AlAs2Ga2N (Imm2) by PBE → unit-cell volume (Z = 2) 224.5 Å³